| compound | symmetry | method | result |
|---|---|---|---|
| orthorhombic H₄MgSr | #36 | DFT (r2SCAN) | elastic shear modulus 29 GPa; elastic modulus 70 GPa |
| tetragonal ordered Cs₁.₅K₀.₅Te | #115 | r2SCAN+rVV10 shifted to the HSE06 gap | static index of refraction (electronic only) 1.90; high-frequency dielectric constant ε∞ 3.62; refractive index at a wavelength of 589 nm 2.02; long-wavelength Δn 0.001; birefringence at 589 nm 0.002; direct absorption edge (α = 1 μm⁻¹) 3.05 eV |
| tetragonal Rh₅W₄Zn | #123 | DFT (r2SCAN) | cell volume per atom 14 A^3/atom |
| monoclinic PSSc₄Se₂ | #10 | DFT (r2SCAN) | elastic stiffness C44 74.9 GPa; elastic stiffness C55 73.9 GPa; elastic stiffness C66 59.9 GPa; elastic stiffness C15 -21.8 GPa; elastic stiffness C25 21.8 GPa; elastic stiffness C35 0.0 GPa |